Q: What does r²SCAN+rVV10 give for Ag₂Rb₃CsSb₂ in Pm?
A: The shear modulus is 7.3 GPa, the modulus of elasticity in tension is 19.4 GPa, the negative ratio of transverse to axial strain is 0.32, the D_calc is 4.65 g/cm^3, the hydrostatic bulk modulus is 18.2 GPa and the universal anisotropy index A^U is 2.7.

Q: What does DFT-r2SCAN give for a (010) slab of Y₂SrSi₃O₁₀ in P1̄?
A: The surface ionization potential is 6.09 eV.